Simulation summary

## monoclinic SnLi [P2/m]
DFT-r2SCAN results
elastic stiffness C46: -0.7 GPa

## Pb2MgWO6 [Pnma]
DFT-r2SCAN results
highest lattice vibrational frequency: 867 cm^-1
frequency of the uppermost LO branch as q → 0: 867 cm^-1
DOS-weighted average phonon frequency ωav: 305 cm^-1
Debye characteristic temperature from the first moment of the phonon spectrum: 585 K
width of the largest phonon bandgap: 64 cm^-1
zero-point vibrational energy: 56.8 meV per atom

## triclinic C15H26Br2N2Zn [P1]
r2SCAN+rVV10 results
principal component of the electric field gradient at the zinc site: -3.45 ×10²¹ V/m²
asymmetry parameter of the electric field gradient at Zn: 0.75
size of the Zn NMR quadrupolar coupling CQ: 10.2 MHz
frequency of the uppermost Zn NQR line: 2.81 MHz

## cubic lanthana [Ia-3], La(i), defect formation energy minimized over growth conditions
r2SCAN with HSE06 band edges results
energy of formation for net charge +3 with the electron chemical potential at the VBM: -8.39 eV

## tetragonal SnHg2Sc [I4/mmm], (112) surface
r2SCAN+rVV10 results
WF: 4.04 eV

## cubic Mg24Sc5 [I-43m]
DFT-r2SCAN results
shortest Mg–Mg bond length: 2.81 angstrom
shortest Sc–Mg distance: 3.13 angstrom

## orthorhombic Au4CaGe [Pmma]
DFT-r2SCAN results
interband contribution to ε2 at 3 eV: 11
interband contribution to ε2 at 5 eV: 5.3

## orthorhombic NiPt2Ta [Pmmn]
DFT-r2SCAN results
lattice parameter a: 4.440 angstrom
b-axis length: 5.432 angstrom
unit-cell parameter c: 4.801 angstrom
density: 18.06 g cm⁻³
average nearest-neighbor distance ⟨dNN⟩: 2.675 angstrom
min. NN distance for Pt: 2.667 angstrom

## Ca2PI [R-3m]
DD-r2SCANH with spin-orbit coupling results
minimum direct energy gap less the fundamental gap with the dielectric-dependent hybrid DD-r²SCANH: 0.36 eV

## tetragonal Sn3Fe4 [I4/mmm]
BLYP results
theoretical electronic band gap: 0.00 eV

## Rb3Tl3CdBr8 [R-3m]
r2SCAN+rVV10 results
volume: 39.3 Å³/atom

## monoclinic VNp2Li2S6 [C2/m]
DFT-r2SCAN results
net magnetization: 0.45 T

## P42/m PdS(101) on F-43m HfPdSn(110)
r2SCAN+rVV10 results
work of separation: 2.92 J/m²
shortest interatomic distance across the interface: 2.43 angstrom
interface dipole (ID): 0.88 eV

## trigonal KGeO6I [P312]
MACE-MPA-0 (machine-learned potential) results
bulk modulus B0: 49 GPa

## tetragonal AuIrY2C [P4/mmm]
DFT-r2SCAN results
interband ε2 averaged over 800–2500 nm: 23

## rock-salt indium(III) antimonide
DFT-r2SCAN results
theoretical electronic band gap: 0.00 eV
experimental value: InSb (sphalerite, F-43m): band gap 0.18 eV (at Γ)

## SrCuF4 [I41/a]
r2SCAN shifted to the HSE06 gap results
ordinary-ray index of refraction at a wavelength of 589 nm: 1.49
c-axis refractive index at 589 nm: 1.45

## cubic In6PtGe2O9 [Fm-3m], Sb(Ge), defect formation energy minimized over growth conditions
r2SCAN with HSE06 band edges results
energy of formation for net charge +1 with the electron chemical potential at the VBM: 1.57 eV
energy of formation for net charge 0 with the electron chemical potential at the VBM: 3.42 eV
energy of formation for net charge -1 with the electron chemical potential at the VBM: 5.06 eV

## glassy Ga11Te89
r2SCAN+rVV10 results
remark: a learned potential made the glass; this method failed its lab check; its conductivities tend to be low
kAF (T = 100 K): 0.124 W/m·K
kAF (T = 150 K): 0.128 W/m·K
kAF (T = 200 K): 0.129 W/m·K
kAF (T = 250 K): 0.130 W/m·K
kAF (T = 400 K): 0.131 W/m·K
kAF (T = 500 K): 0.131 W/m·K

## monoclinic ZnFe2Zr8 [C2/m]
DFT-r2SCAN results
elastic stiffness C46: -7.1 GPa

## rhombohedral Au3Pd3Zr2 [R32]
DFT-r2SCAN results
electronic density of states N(EF) with SO coupling: 0.37 per eV per atom

## MgHgZn2S4 [P-4m2]
PET-OMAD-S+D3(BJ) (machine-learned potential) results
bulk modulus B0: 71 GPa

## orthorhombic InAuPt2 [Cmmm]
DFT-r2SCAN results
electronic density of states N(EF) with SO coupling: 0.31 per eV per atom

## tetragonal NiCa2SrBa [P4/mmm]
DFT-r2SCAN results
bare conduction-electron plasma energy Ep: 2.94 eV
lowest plasmon frequency: 5.35 eV
−ε′/ε″ (633 nm): 0.56
solar absorptivity of the opaque material: 39 %
T_lum (film thickness 10 nm): 42 %
bandwidth of hyperbolic dispersion: 0.00 eV